| Crystal | Space group | System | Theory | Remark | Result |
|---|---|---|---|---|---|
| Ba2V2Se2OF2 | No. 139 | - | AM05 | not the ground state | density of states within about 0.2 eV of the Fermi level 0.524 states/eV per atom; spin polarisation near the Fermi level 26.16 %; largest spin moment on one atom 1.307 μB |
| Si0.89Zr0.11OxNy glass (N/(N+O) = 0.2) | - | - | r2SCAN+rVV10 | a learned potential made the glass | mean Born charge (N) -2.14 e; mean Born charge (O) -1.81 e; mean Born charge (Si) 3.28 e; mean Born charge (Zr) 4.39 e |
| BaIrCuZn | R3m | - | PBEsol | - | density of states within about 0.2 eV of the Fermi level 0.494 states/eV per atom; mean Fermi velocity 4.513 10⁵ m/s; shear modulus (Hill average) 26.02 GPa; Young's modulus (Hill average) 69.44 GPa; elastic constant C11 154.9 GPa; elastic constant C12 75.79 GPa |
| Fm-3m Ni (111)/I4/mmm WSi2 (101) stack | - | - | r2SCAN+rVV10 | - | work of separation 4.32 J/m²; shortest distance across 2.14 Å; contact potential -0.12 eV |
| K2Tl3AgBr6 (potassium thallium silver bromide) | No. 12 | - | r2SCAN+rVV10 | - | field gradient Vzz (K) 0.44 ×10²¹ V/m²; field gradient's asymmetry (K) 0.71; quadrupole coupling size (K) 0.637 MHz; highest NQR line (K) 0.344 MHz; field gradient Vzz (Ag) 4.07 ×10²¹ V/m²; field gradient's asymmetry (Ag) 0.09 |
| intermetallic Sc11Ag4Al9 | No. 65 | - | r2SCAN | - | reflectance (450 nm) 55 %; reflectance (550 nm) 59 %; reflectance (633 nm) 58 %; reflectance (650 nm) 57 % |
| ordered Rb0.5Na0.5GeAs | No. 156 | - | r2SCAN+rVV10 | - | volume 26 Å³/atom |
| SiH2S | No. 59 | - | r2SCAN + spin-orbit coupling | - | valence spin splitting 0.00 meV; valence spin splitting coefficient α 0.00 eV Å; conduction spin splitting 0.00 meV; conduction spin splitting coefficient α 0.00 eV Å |
| intermetallic FeCo4Zn | No. 65 | - | r2SCAN | - | width of hyperbolic range 0.00 eV; mean interband ε2 from 800 to 2500 nm 26 |
| intermetallic NiIr5Ga4 | No. 123 | - | r2SCAN | - | net magnetic moment 0.2 μB/atom |
| intermetallic Th2Fe2In | No. 65 | - | r2SCAN | - | states at Fermi level with spin-orbit coupling 0.79 per eV per atom |
| Li2CuAl3Ge6N12(110) slab | No. 7 | - | r2SCAN | may be polar | surface energy 2.0 J/m2 |
| double perovskite LiBa2ReO6 | - | holes | r2SCAN + spin-orbit coupling | - | Seebeck coefficient at 300 K (doping 1e+18 per cm³) 779 μV/K; Seebeck coefficient at 300 K (doping 1e+19 per cm³) 580 μV/K; Seebeck coefficient at 300 K (doping 1e+20 per cm³) 383 μV/K; Seebeck coefficient at 300 K (doping 1e+21 per cm³) 192 μV/K |
| intermetallic Ta3Rh7 | No. 12 | - | r2SCAN | - | volume 15 Å³/atom |
| intermetallic ZrTaAl | No. 194 | - | mBEEF | - | calculated band gap 0.0 eV |
| La3Al5O12 (lanthanum aluminum oxide) | No. 230 | - | HSE06 | - | calculated least direct gap 5.24 eV; calculated band gap with spin-orbit coupling 5.23 eV; density 5.21 g/cm³; energy above competing phases 55 meV/atom |